| Compound | Space group | Case | Theory | Remark | Result |
|---|---|---|---|---|---|
| quartz (silicon(IV) oxide) | P3221 | (C_{O}–Li_{i}) defect complex | HSE06 | the host may rearrange around C_O–Li_i(+3); C_O–Li_i(+3) may not be converged; shallow levels aren't counted | highest stable charge 3 e |
| C-type yttrium(III) oxide | - | Zr_{Y} | HSE06 | shallow levels aren't counted | highest stable charge 1 e; lowest stable charge -1 e |
| cuprite dicopper oxide | - | (N_{O}–V_{O}) defect complex | HSE06 | shallow levels aren't counted | highest stable charge 0 e; lowest stable charge -1 e |
| cubic indium sesquioxide | - | (Mo_{In}–H_{i}) defect complex | HSE06 | shallow levels aren't counted | highest stable charge 4 e; lowest stable charge 2 e |
| cubic boron monoarsenide | - | (Be_{B}–V_{As}) defect complex | HSE06 | Be_B–v_As can rearrange into a lower defect; shallow levels aren't counted | highest stable charge 0 e |
| beta-trisilicon tetranitride | P63/m | Mg_{Si} | HSE06 | shallow levels aren't counted | highest stable charge 0 e; lowest stable charge -2 e |
| theta-Al2O3 | C2/m | O vacancy | HSE06 | shallow levels aren't counted | highest stable charge 2 e; lowest stable charge -1 e |
| m-zirconium oxide | - | (C_{O}–Ga_{Zr}) defect complex | HSE06 | the host may rearrange around C_O–Ga_Zr(+5); C_O–Ga_Zr(+5) may not be converged; shallow levels aren't counted | highest stable charge 5 e |
| 2H-molybdenum(IV) sulfide | P63/mmc | (P_{S}–Ta_{Mo}) defect complex | HSE06 | shallow levels aren't counted | highest stable charge 0 e; lowest stable charge -2 e |
| wurtzite AlN | P63mc | B on Al's site next to a vacancy of N | HSE06 | B_Al–v_N can rearrange into a lower defect; shallow levels aren't counted | highest stable charge 3 e |
| monoclinic gallia | - | (In_{Ga}–Ti_{Ga}) defect complex | HSE06 | shallow levels aren't counted | highest stable charge 1 e; lowest stable charge 0 e |
| wurtzite zinc monoxide | - | (Ag_{Zn}–Li_{Zn}) defect complex | HSE06 | shallow levels aren't counted | highest stable charge 0 e; lowest stable charge -2 e |
| zinc-blende indium monophosphide | - | As_{In} | HSE06 | shallow levels aren't counted | highest stable charge 2 e; lowest stable charge 0 e |
| cubic zinc monoselenide | - | (Cl_{Se}–V_{Zn}) defect complex | HSE06 | the host may rearrange around Cl_Se–v_Zn(+1); shallow levels aren't counted | highest stable charge 1 e |
| cassiterite (tin(IV) oxide) | - | (In_{Sn}–H_{i}) defect complex | HSE06 | shallow levels aren't counted | highest stable charge 1 e; lowest stable charge 0 e |
| C | Fd-3m | B on C's site next to Si on C's site | HSE06 | shallow levels aren't counted | highest stable charge 1 e; lowest stable charge -1 e |